Simulation summary

DFT (r2SCAN) predicts that Mn6Si5 (Ibam) has a plasma frequency of 2.49 eV, a rms Fermi velocity of 3.12 ×10⁵ m/s, a resistivity times mean free path of 27.8 ×10⁻¹⁶ Ω m², a lowest plasma frequency of 2.35 eV, a highest plasma frequency of 2.71 eV and a resistivity times mean free path along best axis of 22.9 ×10⁻¹⁶ Ω m².
r²SCAN+SOC gives Ba2CdAs2 (Cmc2_1) (remark: The undoped crystal's own electrons and holes change the coefficient by 10 μV/K or more up to 10¹⁸ per cm³ at 900 K, and the second set's often at heavier doping and lower temperature too. Those values hang on the gap, and on giving electrons and holes the same relaxation time. r2SCAN usually makes a gap too narrow. HSE06 gives these bands a gap of 1.03 eV) a undoped conductivity over relaxation time (600 K) of 0.0013 ×10¹⁸ per Ω m s and a undoped conductivity over relaxation time (900 K) of 0.031 ×10¹⁸ per Ω m s.
r²SCAN+rVV10 predicts that amorphous C15Si85 (2.364 g/cc) (remark: a learned potential made the glass) has a Young's modulus of 129.536 GPa, a mean bond length of 2.240 Å, a formation energy of 0.271 eV/atom and a pressure of -2.898 GPa.
r²SCAN+rVV10 gives Ba3Sr3Sb4As2 (P-62m) a nearest neighbours (As–As) of 2.49 Å, a nearest neighbours (Sb–Sb) of 2.98 Å, a nearest neighbours (Sr–As) of 3.23 Å and a nearest neighbours (Ba–As) of 3.35 Å.
DFT (r2SCAN) predicts that CaAg3Ga2 (Cmmm) has a shear modulus of 33.1 GPa, a Young's modulus of 86.8 GPa, a Poisson ratio of 0.31, a density of 7.15 g/cm³, a hydrostatic bulk modulus of 75.1 GPa and a universal anisotropy index of 0.21.
DFT (r2SCAN) gives K6ZnCdH10 (I-42m) (biaxially strained by +1% in the (001) plane) a lattice constant a of 7.603 Å, a lattice constant c of 11.34 Å, a density of 2.141 g/cm³, a mean distance to the nearest neighbour of 2.172 Å, a shortest distance from H to its first shell of neighbours of 1.652 Å and a longest distance from H to its first shell of neighbours of 2.834 Å.
DFT (r2SCAN) predicts that BaPd2In3 (Cmcm) has a states at the Fermi level of 0.50 per eV per atom.
RPBE gives a Sr3Bi5(0 1 0) slab (Fdd2) (remark: on (010), C next to Sr, O to Bi and Sr) a barrier to splitting gaseous CO2 in RPBE of 0.944 eV, a barrier to splitting adsorbed CO2 in RPBE of 1.29 eV, a transition-state energy for splitting CO2 in RPBE of 0.94 eV and an energy of CO2's fragments side by side in RPBE of 0.31 eV.
r²SCAN with HSE06 band edges gives Zr on Zn's site in ZnZrNb2O8 (P2) (remark: further charges may be stable) a zero phonon line (hole capture at charge +1) of 4.02 eV, a relaxation energy (hole capture at charge +1) of 0.83 eV, a mean phonon energy (hole capture at charge +1) of 82 meV, a lower bound on the Huang Rhys factor (hole capture at charge +1) of 10.0, a classical barrier to nonradiative capture (hole capture at charge +1) of 3.09 eV and an emission peak if radiative (hole capture at charge +1) of 3.19 eV.
hybrid DFT (HSE06) gives a SrCuF4(1 1 2) slab (I4/mcm) (F-terminated, with 2 F, F and Sr2Cu2 beneath, from the bulk band edges) a surface ionization energy of 8.84 eV.
r²SCAN+rVV10 predicts that K6MnTe4 (P63mc) has a mean electron mass of 0.43 m_e.
r²SCAN+rVV10 gives RbKTcCl6 (P-31c) a distance to the next valence band of its spin of 0.00 eV.
DFT (r2SCAN) predicts that YMgPt2 (P4/mmm) has a mean Bader charge (Y) of 1.75 e, a mean Bader charge (Mg) of 1.62 e and a mean Bader charge (Pt) of -1.68 e.
DFT (r2SCAN) predicts that Sn2AsTe (R-3m) has a spin polarisation of the current, negative for the minority spin of 0.00 %, a lowest plasma frequency of any direction of 5.75 eV, a highest plasma frequency of any direction of 6.52 eV, a resistivity times mean free path of 11.3 10⁻¹⁶ Ω m², a resistivity times mean free path, along the best axis of 10.6 10⁻¹⁶ Ω m² and a resistivity times mean free path, along the worst axis of 13.2 10⁻¹⁶ Ω m².
DFT (r2SCAN) predicts that Re3N (P-6m2) has an interband ε2 (0.5 eV) of 13, an interband ε2 (0.75 eV) of 14, an interband ε2 (1 eV) of 19, an interband ε2 (1.25 eV) of 24, an interband ε2 (1.5 eV) of 23 and an interband ε2 (2 eV) of 16.
PBEsol+SOC gives LaGdLu2Co4Si4 (Imm2) a density of states within about 0.4 eV of the Fermi level of 0.819 states/eV per atom, a largest spin moment on one atom of 6.789 μB, a largest orbital moment on one atom, in size of 0.038 μB and an energy of mixing from LaLuCo2Si2 and GdLuCo2Si2 in the Imma structure of 6.569 meV/atom.